Calculated properties

Task: estimate the WC result for Cl_{O} (site 3 of 3) in monoclinic lutetium pyrogermanate [C2/m, No. 12] (1 in 21).
Answer: total spin moment ms of the cell 1 μB and maximum site-projected spin moment 0.412 μB

Task: estimate the r2SCAN+SOC result for holes in tetragonal AlNaSe2 [I4/mcm, No. 140].
Answer: thermoelectric power (TEP) at room temperature with doping of 1e+18 per cubic centimetre 580 μV/K, thermoelectric power (TEP) at room temperature with doping of 1e+19 per cubic centimetre 386 μV/K, thermoelectric power (TEP) at room temperature with doping of 1e+20 per cubic centimetre 216 μV/K and thermoelectric power (TEP) at room temperature with doping of 1e+21 per cubic centimetre 78 μV/K

Q: What does r²SCAN give for an electron trapped by its own lattice distortion in orthorhombic Cu2RbS4V [Ama2, No. 40]?
A: The polaron self-trapping energy is 0.06 eV, the level position below the CBM is 0.26 eV and the lattice deformation energy is 0.20 eV.

Task: estimate the r2SCAN+rVV10 result for orthorhombic LaSe3Y [Pnma, No. 62] (at 600 K).
Answer: κL,a 1.1 W/m·K, lattice thermal conductivity κl in the b direction 1.7 W/m·K and lattice thermal conductivity along the c axis 0.89 W/m·K

Q: What does r²SCAN give for monoclinic CPS2Y4 [P2/m, No. 10]?
A: The stiffness matrix element C11 is 195 GPa, the stiffness matrix element C12 is 49.2 GPa, the stiffness matrix element C13 is 59.0 GPa, the stiffness matrix element C22 is 195 GPa, the stiffness matrix element C23 is 59.8 GPa and the stiffness matrix element C33 is 174 GPa.

Task: estimate the r²SCAN result for orthorhombic titanium [Ibam, No. 72].
Answer: modulus of rigidity 47.4 GPa, modulus of elasticity 125 GPa, negative ratio of transverse to axial strain 0.31, crystallographic density Dx 4.60 g/cm^3, inverse volume compressibility 111 GPa and elastic anisotropy (universal index) 0.39
In the lab, Ti (P63/mmc) shows a Young's modulus of 107 GPa (in tension) and a density of 4.5 g/cm³ (298 K). In the lab, Ti (hcp, P63/mmc) shows a bulk modulus of 110 GPa. In the lab, Ti (α (hcp), P63/mmc) shows a shear modulus of 45.6 GPa (293 K). In the lab, Ti (α hcp, P63/mmc) shows a Poisson's ratio of 0.32.

Task: estimate the r²SCAN result for triclinic O6Sb2W [P-1, No. 2].
Answer: average Bader charge of W 3.14 e, average Bader charge of Sb 2.03 e and average Bader charge of O -1.20 e

Q: What does r²SCAN give for orthorhombic B4MnZr [Pbam, No. 55]?
A: The volume per atom is 9 Å^3/atom.

Task: estimate the PBEsol result for trigonal As2F2O6Zr [P-3m1, No. 164].
Answer: electron effective mass 0.63 m_e

Q: What does r²SCAN give for monoclinic AuGaV6 [C2/m, No. 12]?
A: The gold site moment is 0.04 μB.

Task: estimate the HSE06 result for orthorhombic BaF4LiRb [Cmcm, No. 63].
Answer: theoretical band gap 8.8 eV

Task: estimate the r²SCAN result for Li4PbTiO6 [C2].
Answer: ⟨V_Bader⟩(Li) 3.1 Å3, ⟨V_Bader⟩(Pb) 13.2 Å3, ⟨V_Bader⟩(Ti) 6.8 Å3 and ⟨V_Bader⟩(O) 14.4 Å3

Task: estimate the r²SCAN result for tetragonal tungsten disilicide.
Answer: density of states at the Fermi level 0.064 per eV per atom

Task: estimate the MS2 result for Ti2VSi2 [P4/mbm] (+0.5% uniaxial strain along [110]).
Answer: average DOS within approximately ±0.2 eV of the Fermi level 0.519 states/eV per atom

Q: What does PBEsol give for CuAlTe2 [I-42d] (+3% biaxial strain in the (001) plane)?
A: The electron effective mass is 0.10 m_e.

Q: What does HSE06 give for Cd_{Ge} in amorphous O66.67Ge33.33 (remark: this method failed its lab check; a learned potential made the glass)?
A: The σ of ε(0/-1) − E_VBM over sites is 0.49 eV, the σ of ε(-1/-2) − E_VBM over sites is 0.43 eV and the σ of ε(0/-2) − E_VBM over sites is 0.35 eV.

Q: What does r²SCAN give for trigonal Al7Mg2 [P-31m, No. 162]?
A: The plasma frequency is 9.61 eV, the Fermi-surface rms average of vF is 12.6 ×10⁵ m/s, the product of electrical resistivity ρ and carrier mean free path λ is 7.02 ×10⁻¹⁶ Ω m², the lowest free-carrier plasma energy is 9.55 eV, the largest principal plasma frequency is 9.64 eV and the resistivity–mean free path product along the best axis is 6.88 ×10⁻¹⁶ Ω m².

Task: estimate the HSE06 result for hexagonal AlBiRu3Y [P-6m2, No. 187] (remark: doubtful).
Answer: enthalpy of formation -0.2 eV per atom

Task: estimate the r2SCAN+rVV10 result for monoclinic Al2As4Ba3 [C2/c, No. 15].
Answer: electric field gradient (EFG) Vzz at aluminum nuclei -0.20 ×10²¹ V/m², asymmetry parameter η of the Al EFG tensor 0.45, Al NQCC (absolute value) 0.715 MHz and highest zero-field quadrupole resonance frequency of the Al nuclei 0.207 MHz

Task: estimate the r2SCAN+rVV10 result for RbAgSrCl4 [P21/m].
Answer: electron effective mass 0.47 m_e

Q: What does r²SCAN give for hexagonal silicon pyrophosphate [P6_3/m, No. 176]?
A: The dν/dP of the highest-wavenumber mode is 10.8 cm-1/GPa, the Grüneisen parameter of the highest-frequency mode is 0.71, the minimum mode Grüneisen parameter for frequencies at or above 50 cm-1 is -0.85 and the B is 85 GPa.

Task: estimate the HSE06 result for V_{O} in tetragonal tungsten(VI) oxide [P4/ncc, No. 130] (site 4c at 0.25 0.25 0.5) (remark: further charges may be stable; The perfect crystal gains by a distortion that a defect or a carrier set off in the larger supercell, so it is probably unstable at 0 K, and these numbers are for the undistorted form).
Answer: (+2/+1) level relative to the valence band maximum 2.24 eV, (+2/+1) level's depth below the conduction band minimum 0.00 eV, (+1/0) level relative to the valence band maximum 2.24 eV and (+1/0) level's depth below the conduction band minimum 0.00 eV

Task: estimate the r²SCAN result for Pt3Cu2Zn4 [C2/m].
Answer: electric field gradient (EFG) Vzz at copper nuclei 4.42 ×10²¹ V/m², asymmetry parameter η of the Cu EFG tensor 0.03, Cu NQCC (absolute value) 23.5 MHz and highest zero-field quadrupole resonance frequency of the Cu nuclei 11.8 MHz

Q: What does r²SCAN give for orthorhombic strontium cerate?
A: The energy above the hull (EAH) is 21 meV per atom, the cohesive energy is 6.29 eV per atom and the crystallographic density Dx is 5.74 g/cm^3.
In the lab, it shows a density of 5.854 g/cm³ (perovskite, from unit-cell volume).